Calculated properties

Compound & Space group & System & Theory & Coherence length without defects in r2SCAN, with any correction for spin-orbit coupling [nm] & Spread of the superconducting gap over the Fermi surface in r2SCAN, with any correction for spin-orbit coupling [%] & Product of λ and the phonons' mean square energy in r2SCAN, with any correction for spin-orbit coupling [meV²] \\
\hline
Al₃MoHf₂ & P6₃/mmc, #194 & spin-orbit: if heavy & Eliashberg theory (on r2SCAN's linear response, with PBEsol's spin-orbit correction) & 111 & 50 & 209 \\